First-principles data

K$_{3}$CoFe$_{3}$O$_{8}$ [P1, no. 1]
functional: HSE
unit cell volume (Z = 1): 252.3 Å³

Tl$_{4}$Al$_{6}$SiS$_{13}$ [I$\bar{4}$c2, no. 120]
functional: r²SCAN
unit cell volume (96 atoms): 2588 Å³

Mn$_{2}$WO$_{6}$ [Cm, no. 8]
functional: r2SCAN+U
unit cell volume: 489.2 Å³
number of formula units Z: 4
volume per atom: 13.59 Å³

Sc4HfZrO10 [Amm2]
functional: r²SCAN
unit cell volume: 432.3 Å³
number of formula units Z: 2
volume per atom: 13.51 Å³

Li$_{3}$SbS$_{3}$ [R3m, no. 160]
functional: r2SCAN+rVV10
unit cell volume (hexagonal axes): 410.8 Å³
number of atoms in the cell: 21

Ca4Mg2Sb3As [Cm]
functional: r²SCAN
unit cell volume: 584.3 Å³
number of formula units Z: 2

KNbSe$_{2}$ [P$\bar{6}$m2, no. 187]
functional: r2SCAN+rVV10
unit cell volume: 90.28 Å³
number of atoms in the cell: 4
volume per atom: 22.57 Å³

Mg$_{2}$AgAu$_{3}$Zn$_{10}$ [Cm, no. 8]
functional: HSE
unit cell volume: 526.8 Å³
number of formula units Z: 2
volume per atom: 16.46 Å³

Sr$_{2}$Mn$_{2}$OS$_{2}$F$_{2}$ [I4/mmm, no. 139]
functional: HISS
unit cell volume: 306.4 Å³
number of formula units Z: 2

Rb$_{2}$TcI$_{2}$Br$_{4}$ [C2/m, no. 12]
functional: r2SCAN+rVV10
unit cell volume (18 atoms): 618.3 Å³
volume per atom: 34.35 Å³

NbSe$_{2}$ [Cm, no. 8]
functional: rev-vdW-DF2
unit cell volume: 134.5 Å³
number of formula units Z: 2
volume per atom: 22.41 Å³

SrSbF$_{5}$ [Pbcm, no. 57]
functional: r2SCAN+rVV10
unit cell volume: 422.5 Å³
number of atoms in the cell: 28

W$_{2}$Ag$_{2}$CuAl$_{3}$ [P4mm, no. 99]
functional: GGA-PBEsol
unit cell volume (8 atoms): 119.8 Å³

Na$_{3}$LiCl$_{4}$ [Pm$\bar{3}$m, no. 221]
functional: PET-OMat-S (machine-learned potential)
unit cell volume: 174.6 Å³
number of atoms in the cell: 8
volume per atom: 21.83 Å³

B2 TlCl
functional: GGA-PBEsol
unit cell volume: 53.54 Å³
number of atoms in the cell: 2

MgSnAs$_{2}$O$_{8}$ [C2/m, no. 12]
functional: r²SCAN
unit cell volume (24 atoms): 294.4 Å³

Co$_{2}$Ge$_{3}$Si [Aem2, no. 39]
functional: GGA-PBEsol
unit cell volume: 325.5 Å³
number of formula units Z: 4

CmCr$_{2}$Si$_{2}$C [P4/mmm, no. 123]
functional: r²SCAN
unit cell volume: 84.96 Å³
number of atoms in the cell: 6

YFeBe [Pnma]
functional: r²SCAN
unit cell volume (12 atoms): 206.2 Å³

SrCa$_{3}$O$_{4}$ [Pm$\bar{3}$m, no. 221]
functional: r²SCAN
unit cell volume (8 atoms): 117.7 Å³

Ba$_{3}$Mg$_{3}$In$_{2}$Ga [P$\bar{6}$2m, no. 189]
functional: GGA-PBEsol
unit cell volume: 280.0 Å³
number of formula units Z: 1

InAuPdSn [P3m1, no. 156]
functional: SevenNet-l3i5 (machine-learned potential)
unit cell volume: 88.33 Å³
number of formula units Z: 1
volume per atom: 22.08 Å³

eulytite (Bi$_{4}$Si$_{3}$O$_{12}$)
functional: AM05
unit cell volume: 1107 Å³
number of atoms in the cell: 76

half-Heusler MnPtSn
functional: r2SCAN0
unit cell volume (Z = 4): 242.6 Å³

Ba$_{3}$PuO$_{6}$ [P2$_{1}$/c, no. 14]
functional: r2SCAN+U
unit cell volume: 365.2 Å³
number of formula units Z: 2

ZrAl$_{2}$Ga [I4/mmm, no. 139]
functional: MS1
unit cell volume (8 atoms): 140.5 Å³

IrGe [F-43m]
functional: DFT-LDA
unit cell volume (8 atoms): 159.3 Å³
volume per atom: 19.92 Å³

WRu$_{3}$ [P$\bar{6}$m2, no. 187]
functional: r²SCAN
unit cell volume: 56.48 Å³
number of formula units Z: 1

WB [Pnma, no. 62]
functional: r²SCAN
unit cell volume (Z = 4): 83.04 Å³

Ag
functional: r²SCAN
unit cell volume (4 atoms): 69.15 Å³

In$_{3}$BAs$_{3}$Sb [Pmm2, no. 25]
functional: GGA-PBEsol
unit cell volume: 200.7 Å³
number of atoms in the cell: 8

MgTaGe [P4/nmm, no. 129]
functional: PET-OMat-S (machine-learned potential)
unit cell volume (Z = 2): 113.1 Å³